Computed values

| Formula | Symmetry | Theory | Formation energy from the elements [eV atom⁻¹] |
|---|---|---|---|
| orthorhombic Ga2Al4P3Sb3 | Pmm2 | r²SCAN | -0.38 |